First-principles data

[r2SCAN+U] F₆FrNiTl [Imma]: conventional cell volume = 640.8 Å³, number of atoms in the cell = 36
[DFT-LDA] FeS₂Tl [C2/m] (remark: not the ground state; doubtful): conventional cell volume = 320.7 Å³, number of atoms in the cell = 16
[PET-MAD-S 1.6 (machine-learned potential)] CSn₃ [P3̄m1]: conventional cell volume (8 atoms) = 189.8 Å³, volume per atom = 23.73 Å³
[r2SCAN+rVV10] orthorhombic antimony triselenide [Pnma]: conventional cell volume = 555.8 Å³, number of atoms in the cell = 20, volume per atom = 27.79 Å³
[r²SCAN] Yb2AlGe2 [P4/mbm]: conventional cell volume (Z = 2) = 209.6 Å³
[r²SCAN] Hg₂S₃Te₃Zn₄ [P3m1]: conventional cell volume (Z = 1) = 312.7 Å³
[GGA-PBEsol] cubic barium fluoride: conventional cell volume (Z = 4) = 230.4 Å³
[r²SCAN] O₅Rb₂Zr₂ [P6̄m2]: conventional cell volume (18 atoms) = 358.9 Å³
[r2SCAN0] As₄Ca₃Ga₂ [C2/c]: conventional cell volume = 869.3 Å³, number of atoms in the cell = 36, volume per atom = 24.15 Å³
[HSE] LiNb₂O₅ [Cmmm]: conventional cell volume = 201.4 Å³, number of atoms in the cell = 16
[TM] CF₂In₂ [P3̄m1]: conventional cell volume (Z = 1) = 65.24 Å³, volume per atom = 13.05 Å³
[HSE] MgPd₆Ta [P4/mmm]: conventional cell volume = 121.6 Å³, number of atoms in the cell = 8
[GGA-PBEsol] Lu4SnTe4 [C2/m]: conventional cell volume (18 atoms) = 532.4 Å³
[r²SCAN] Li₅Mg₇ [C2/m]: conventional cell volume (Z = 2) = 501.4 Å³
[r²SCAN] AlCoRuTa [F4̄3m]: conventional cell volume (16 atoms) = 223.6 Å³, volume per atom = 13.97 Å³
[r2SCAN+U] Ca₂GeMnO₆ [P2₁/c]: conventional cell volume = 207.2 Å³, number of atoms in the cell = 20
[SevenNet-l3i5 (machine-learned potential)] Hf₂O₆Zr [Immm]: conventional cell volume = 199.1 Å³, number of formula units Z = 2, volume per atom = 11.06 Å³
[r2SCAN+rVV10] CaMg2Mn6P6 [R-3]: conventional cell volume (hexagonal axes, 45 atoms) = 806.9 Å³, volume per atom = 17.93 Å³
[r²SCAN] Y4AuZn3 [P4/mmm]: conventional cell volume = 181.8 Å³, number of formula units Z = 1
[r2SCAN+rVV10] NaNi3CoO8 [P-3m1]: conventional cell volume (26 atoms) = 262.6 Å³
[GGA-PBEsol] Ti3CAs [Cmcm]: conventional cell volume (20 atoms) = 267.6 Å³
[GGA-PBEsol] Ga₃La₂PdRh₂ [Amm2]: conventional cell volume (Z = 2) = 320.9 Å³
[r2SCAN+rVV10] BiGeScTe₄ [R3m]: conventional cell volume (hexagonal axes, 21 atoms) = 645.1 Å³
[BEEF-vdW] AgZn [R3̄m]: conventional cell volume (hexagonal axes, 6 atoms) = 102.4 Å³